{"compound": "CrNbO4", "space_group": "I41md", "method": "r2SCAN+U", "remark": "not an altermagnet", "spin polarisation of a current along its best direction [%]": 0.00, "largest altermagnetic splitting [eV]": 0.00, "mean altermagnetic splitting [eV]": 0.000}